Calculated properties

Ta5Te4S4 (F-43m, #216) | DFT-PBE | calculated band gap 0.0 eV